{"compound": "Al1 In1 Se6 Zn3", "space_group": "R3", "system": "free carriers (electrons)", "method": "r2SCAN with spin–orbit coupling", "Seebeck coefficient S at T = 900 K and doping concentration 1e+18 cm⁻³ [μV/K]": -428, "Seebeck coefficient S at T = 900 K and doping concentration 1e+19 cm⁻³ [μV/K]": -237, "Seebeck coefficient S at T = 900 K and doping concentration 1e+20 cm⁻³ [μV/K]": -96}
{"compound": "B12 Cs2 H12", "space_group": "Fm-3", "system": "free carriers (electrons)", "method": "HSE06 with spin–orbit coupling", "Seebeck coefficient S at T = 900 K and doping concentration 1e+18 cm⁻³ [μV/K]": -566, "Seebeck coefficient S at T = 900 K and doping concentration 1e+19 cm⁻³ [μV/K]": -368, "Seebeck coefficient S at T = 900 K and doping concentration 1e+20 cm⁻³ [μV/K]": -182, "Seebeck coefficient S at T = 900 K and doping concentration 1e+21 cm⁻³ [μV/K]": -44}
{"compound": "La5 N6 Y1", "space_group": "C2/m", "system": "free carriers (electrons)", "method": "r2SCAN with spin–orbit coupling", "remark": "The undoped crystal's own electrons and holes change the coefficient by 10 μV/K or more up to 10¹⁸ per cm³ at 300 K, up to 10¹⁹ at 600 K and up to 10²⁰ at 900 K, and the second set's often at heavier doping and lower temperature too. Those values hang on the gap, and on giving electrons and holes the same relaxation time. r2SCAN usually makes a gap too narrow. HSE06 gives these bands a gap of 0.74 eV", "Seebeck coefficient S at T = 900 K and doping concentration 1e+18 cm⁻³ [μV/K]": -125, "Seebeck coefficient S at T = 900 K and doping concentration 1e+19 cm⁻³ [μV/K]": -143, "Seebeck coefficient S at T = 900 K and doping concentration 1e+20 cm⁻³ [μV/K]": -184, "Seebeck coefficient S at T = 900 K and doping concentration 1e+21 cm⁻³ [μV/K]": -72}
{"compound": "O7 Pd2 Sc2", "space_group": "Fd-3m", "system": "free carriers (electrons)", "method": "r2SCAN with spin–orbit coupling", "Seebeck coefficient S at T = 900 K and doping concentration 1e+18 cm⁻³ [μV/K]": -700, "Seebeck coefficient S at T = 900 K and doping concentration 1e+19 cm⁻³ [μV/K]": -502, "Seebeck coefficient S at T = 900 K and doping concentration 1e+20 cm⁻³ [μV/K]": -305, "Seebeck coefficient S at T = 900 K and doping concentration 1e+21 cm⁻³ [μV/K]": -127}
{"compound": "Al2 Se3", "space_group": "Cc", "system": "free carriers (electrons)", "method": "r2SCAN with spin–orbit coupling", "Seebeck coefficient S at T = 900 K and doping concentration 1e+18 cm⁻³ [μV/K]": -621, "Seebeck coefficient S at T = 900 K and doping concentration 1e+19 cm⁻³ [μV/K]": -428, "Seebeck coefficient S at T = 900 K and doping concentration 1e+20 cm⁻³ [μV/K]": -262, "Seebeck coefficient S at T = 900 K and doping concentration 1e+21 cm⁻³ [μV/K]": -121}